{"compound": "NaLa2Cu3P3", "space_group": "No. 193", "method": "r²SCAN", "unit cell volume (18 atoms) [Å³]": 352.4}
{"compound": "ScTiCu4In2", "space_group": "No. 107", "method": "SevenNet-l3i5 (machine-learned potential)", "unit cell volume [Å³]": 524.7, "number of atoms in the cell": 32}
{"compound": "Rb2PdAs2", "space_group": "No. 63", "method": "r²SCAN", "unit cell volume [Å³]": 655.0, "number of formula units Z": 4}
{"compound": "CaMgIn", "space_group": "No. 62", "method": "AM05", "unit cell volume [Å³]": 325.8, "number of atoms in the cell": 12, "volume per atom [Å³]": 27.15}